Simulation summary

Crystal & Space group & Theory & Result \\
\hline
gamma-WAg2O4 & Fd-3m, No. 227 & r2SCANh & unit-cell volume 816.5 Å³; number of atoms in the cell 56; volume per atom 14.58 Å³ \\
Ca2NBr & R-3m, No. 166 & r²SCAN & unit cell volume (hexagonal axes) 244.2 Å³; number of atoms in the cell 12 \\